First-principles data

r2SCAN meta-GGA gives HfNi2Si2 (I4/mmm) a linear thermal expansion coefficient α_a at 300 K of 13.4 ×10⁻⁶ K⁻¹, a b-axis CTE at 300 K of 13.4 ×10⁻⁶ K⁻¹ and a linear thermal expansion coefficient along the c axis at 300 K of 0.2 ×10⁻⁶ K⁻¹.
r2SCAN meta-GGA predicts that delafossite silver indium oxide (R-3m) has a linear thermal expansion coefficient α_a at 300 K of 8.0 ×10⁻⁶ K⁻¹, a b-axis CTE at 300 K of 8.0 ×10⁻⁶ K⁻¹ and a linear thermal expansion coefficient along the c axis at 300 K of 2.9 ×10⁻⁶ K⁻¹.